Mn4AlSiC2 [P-6m2] | DFT-r2SCAN | energy above the convex hull: 78 meV per atom | crystal binding energy relative to isolated atoms: 4.71 eV/atom | electronic density of states at the Fermi level N(EF): 0.40 per eV per atom | γ_band: 7.44 mJ/(mol K²) | density ρ: 5.72 g/cm³
Sc3Co2Ga4 [C2/m] | DFT-r2SCAN | energy above the convex hull: 59 meV per atom | crystal binding energy relative to isolated atoms: 4.18 eV/atom | electronic density of states at the Fermi level N(EF): 0.54 per eV per atom | γ_band: 11.43 mJ/(mol K²) | density ρ: 5.80 g/cm³
Rh2NiSb [Pmmn] | DFT-r2SCAN | energy above the convex hull: 53 meV per atom | crystal binding energy relative to isolated atoms: 4.75 eV/atom | electronic density of states at the Fermi level N(EF): 0.72 per eV per atom | γ_band: 6.80 mJ/(mol K²) | density ρ: 11.11 g/cm³ | spin-orbit-corrected formation energy per atom: -0.223 eV/atom
Pt5Al [Cmmm] | DFT-r2SCAN | energy above the convex hull: 6 meV per atom | crystal binding energy relative to isolated atoms: 5.82 eV/atom | electronic density of states at the Fermi level N(EF): 0.86 per eV per atom | γ_band: 12.24 mJ/(mol K²) | density ρ: 18.58 g/cm³ | spin-orbit-corrected formation energy per atom: -0.471 eV/atom
La2PdCuGe4 [Amm2, no. 38] | DFT-r2SCAN | energy above the convex hull: 0.0 meV per atom | crystal binding energy relative to isolated atoms: 4.71 eV/atom | electronic density of states at the Fermi level N(EF): 0.34 per eV per atom | γ_band: 6.32 mJ/(mol K²) | density ρ: 7.42 g/cm³
LaNiGe [I41md, no. 109] | DFT-r2SCAN | energy above the convex hull: 0.0 meV per atom | crystal binding energy relative to isolated atoms: 4.92 eV/atom | electronic density of states at the Fermi level N(EF): 0.75 per eV per atom | γ_band: 5.31 mJ/(mol K²) | density ρ: 7.08 g/cm³
CeU4O10 [R-3m, no. 166] | r2SCAN+U | energy above the convex hull: 13 meV per atom | electronic density of states at the Fermi level N(EF): 0.43 per eV per atom | γ_band: 15.3 mJ/(mol K²) | density ρ: 10.14 g/cm³ | D(EF) with spin-orbit interaction: 0.44 per eV per atom
YMoFe [R-3m, no. 166] | DFT-r2SCAN | energy above the convex hull: 111 meV per atom | crystal binding energy relative to isolated atoms: 4.70 eV/atom | electronic density of states at the Fermi level N(EF): 0.85 per eV per atom | γ_band: 6.03 mJ/(mol K²) | density ρ: 7.26 g/cm³
Ir2HfAl [P4/mmm, no. 123] | DFT-r2SCAN | energy above the convex hull: 52 meV per atom | crystal binding energy relative to isolated atoms: 7.07 eV/atom | electronic density of states at the Fermi level N(EF): 0.24 per eV per atom | γ_band: 2.28 mJ/(mol K²) | density ρ: 15.75 g/cm³ | spin-orbit-corrected formation energy per atom: -1.000 eV/atom
Pd2AuTe6 [P-31m, no. 162] | r2SCAN+rVV10 | energy above the convex hull: 6 meV per atom | crystal binding energy relative to isolated atoms: 3.33 eV/atom | electronic density of states at the Fermi level N(EF): 0.55 per eV per atom | γ_band: 11.70 mJ/(mol K²) | density ρ: 8.72 g/cm³ | spin-orbit-corrected formation energy per atom: -0.246 eV/atom
Ho5PdSb2 [Pnma] | r2SCAN+rVV10 | energy above the convex hull: 0.0 meV per atom | electronic density of states at the Fermi level N(EF): 0.55 per eV per atom | γ_band: 10.32 mJ/(mol K²) | density ρ: 9.33 g/cm³ | M_tot (excl. 4f): 0.91 μB per formula unit | spin-orbit-corrected formation energy per atom: -0.979 eV/atom
V2RhC [P63/mmc] | DFT-r2SCAN | energy above the convex hull: 14 meV per atom | crystal binding energy relative to isolated atoms: 6.15 eV/atom | electronic density of states at the Fermi level N(EF): 0.77 per eV per atom | γ_band: 7.24 mJ/(mol K²) | density ρ: 7.92 g/cm³